First-principles data

r2SCAN meta-GGA gives rhombohedral La<sub>3</sub>Ni<sub>8</sub>In (R3m, #160) a Re ε<sub>r</sub> at 633 nm wavelength of 2.8 and an imaginary part of the dielectric function at 633 nm of 26.
r2SCAN meta-GGA predicts that SrAg (Pnma) has a Re ε<sub>r</sub> at 633 nm wavelength of -8.6 and an imaginary part of the dielectric function at 633 nm of 9.0.
r2SCAN meta-GGA predicts that tetragonal Ca<sub>2</sub>Ag<sub>3</sub>Zn<sub>4</sub>Al (P-4m2, #115) has a Re ε<sub>r</sub> at 633 nm wavelength of -19 and an imaginary part of the dielectric function at 633 nm of 9.0.
r2SCAN meta-GGA gives tetragonal AcHg<sub>2</sub>Al<sub>2</sub> (P4/nmm, #129) a Re ε<sub>r</sub> at 633 nm wavelength of 0.61 and an imaginary part of the dielectric function at 633 nm of 27.
r2SCAN meta-GGA gives tetragonal Sr<sub>2</sub>Au<sub>4</sub>SnSi<sub>3</sub> (P-4m2, #115) a Re ε<sub>r</sub> at 633 nm wavelength of -3.7 and an imaginary part of the dielectric function at 633 nm of 11.
r2SCAN meta-GGA predicts that orthorhombic ZrNb<sub>2</sub>B<sub>4</sub> (Immm, #71) has a Re ε<sub>r</sub> at 633 nm wavelength of 1.7 and an imaginary part of the dielectric function at 633 nm of 23.
r2SCAN meta-GGA predicts that AcMgTlH (P4/nmm) has a Re ε<sub>r</sub> at 633 nm wavelength of 9.4 and an imaginary part of the dielectric function at 633 nm of 18.
r2SCAN meta-GGA gives orthorhombic NdOs<sub>2</sub>B<sub>2</sub> (Fddd, #70) a Re ε<sub>r</sub> at 633 nm wavelength of 5.6 and an imaginary part of the dielectric function at 633 nm of 25.
r²SCAN+rVV10 gives tetragonal Y<sub>2</sub>ZnBi<sub>4</sub> (P-4m2, #115) a Re ε<sub>r</sub> at 633 nm wavelength of 4.2 and an imaginary part of the dielectric function at 633 nm of 18.
r2SCAN meta-GGA gives La2ScPd9 (P4/mmm) a Re ε<sub>r</sub> at 633 nm wavelength of 18 and an imaginary part of the dielectric function at 633 nm of 21.
r2SCAN meta-GGA predicts that tetragonal MgPt<sub>15</sub>Zn<sub>4</sub> (P4/mmm, #123) has a Re ε<sub>r</sub> at 633 nm wavelength of -5.9 and an imaginary part of the dielectric function at 633 nm of 26.
r²SCAN+rVV10 predicts that monoclinic TiIrSe<sub>4</sub> (C2/m, #12) has a Re ε<sub>r</sub> at 633 nm wavelength of 6.7 and an imaginary part of the dielectric function at 633 nm of 13.
r2SCAN meta-GGA predicts that rhombohedral Pd<sub>3</sub>AuSb<sub>6</sub>Te<sub>2</sub> (R-3, #148) has a Re ε<sub>r</sub> at 633 nm wavelength of -0.73 and an imaginary part of the dielectric function at 633 nm of 31.
r2SCAN meta-GGA predicts that V3AlB4 (Pmmm) has a Re ε<sub>r</sub> at 633 nm wavelength of 9.9 and an imaginary part of the dielectric function at 633 nm of 21.
r2SCAN meta-GGA gives tetragonal SrCaB<sub>12</sub> (P4/mmm, #123) a Re ε<sub>r</sub> at 633 nm wavelength of 10 and an imaginary part of the dielectric function at 633 nm of 0.14.
r2SCAN meta-GGA gives Mg6Cu16Si7-type Zr<sub>6</sub>Ni<sub>16</sub>Ge<sub>7</sub> a Re ε<sub>r</sub> at 633 nm wavelength of -0.86 and an imaginary part of the dielectric function at 633 nm of 24.